DFT results

| Compound | Symmetry | Theory | Result |
|---|---|---|---|
| TaMo3CN | Cm | PET-OMat-S (machine-learned potential) | conventional cell volume 151.7 Å³; number of formula units Z 2 |
| NiAg9 | P-6m2 | PBEsol | conventional cell volume 160.7 Å³; number of atoms in the cell 10; volume per atom 16.07 Å³ |
| orthorhombic InPtSc | Pnma, no. 62 | r2SCAN | conventional cell volume 237.1 Å³; number of formula units Z 4 |
| monoclinic W3Sr5O14 | Cc, no. 9 | HSE06 | conventional cell volume (Z = 4) 1265 Å³ |